Zn2TiO4 (I-42d), (110) surface by band alignment (HSE06, as a correction to r2SCAN+rVV10) (remark: about 1.4 eV more on a face of like energy) -> HSE06 limiting barrier height for carriers from CdTe -0.25 eV, electron injection barrier from CdTe at the most stable face (HSE06) -0.25 eV